Computed values

r2SCAN+U shifted to the HSE06 gap predicts that monoclinic Mn2F7 in C2/m has a calculated excess of the optical onset over the energy gap of 0.05 eV, an energy at which direct absorption first reaches 10 per micrometre of 3.18 eV, a coefficient of direct absorption for 589 nm light of 0.00 per μm and a maximum theoretical PV efficiency for a 0.5-micrometer-thick absorber (direct absorption only) of 16.9 %. r2SCAN+rVV10 predicts that rhombohedral Rb3Bi3US8 in R-3m has a formation enthalpy of -1.10 eV atom⁻¹. r2SCAN+U gives BaSr7Cu3Co5O24 in Cm a normalized volume derivative of the magnetic moment, (V/M)(dM/dV) of 1.85 and a bulk modulus of 122 GPa. GGA-PBEsol predicts that tetragonal ZrNbGa in I4/mmm has a volume of 18.4 Å³ per atom. r²SCAN predicts that tetragonal USnN in P4/nmm has a CIELAB lightness of 77, a CIE a* of 3, a b* value of 2 and a C* value in CIELAB color space of 4. r2SCAN+rVV10 predicts that Fm-3m LaTe(100) on P63/mmc Zr(0001) has an interfacial work of separation of 1.78 J/m², a shortest interatomic distance across the interface of 2.88 angstrom and a work function of LaTe minus that of Zr of -1.55 eV. r2SCAN+rVV10 with HSE06 band edges predicts that InSe(0001) (P-6m2) on GaAs(111)B (F-43m) has a valence band step from GaAs to InSe of -1.33 eV and a conduction band step from GaAs to InSe of -1.54 eV. HSE gives tetragonal TmMgSn in I4/mmm an intrinsic conductivity per unit relaxation time (σ/τ) at T = 300 K of 230 ×10¹⁸ per Ω m s, an intrinsic conductivity per unit relaxation time (σ/τ) at T = 600 K of 230 ×10¹⁸ per Ω m s and an intrinsic conductivity per unit relaxation time (σ/τ) at T = 900 K of 230 ×10¹⁸ per Ω m s. r2SCAN with HSE06 band edges predicts that V_La in rhombohedral LaAlO3 (at the allowed chemical potentials that minimize its formation energy) has a charge-state +1 formation energy (EF at the VB maximum) of 5.84 eV, a charge-state -2 formation energy (EF at the VB maximum) of 7.02 eV and a charge-state -3 formation energy (EF at the VB maximum) of 8.28 eV. r²SCAN predicts that tetragonal ScMgIn2 in P4/mmm has a Fermi-level density of states of 0.31 per eV per atom. r²SCAN predicts that orthorhombic Mn8Ge in Cmcm has a volume of 14.7 Å³ per atom. r2SCAN+rVV10, for the best-conducting or the mean polarisation predicts that hexagonal ScTiB4 in P6/mmm (remark: above a zero of ε1 at 1.24 eV that is too damped to count) has a lowest plasmon resonance energy (max-conductivity or avg. polarization) of 21.34 eV.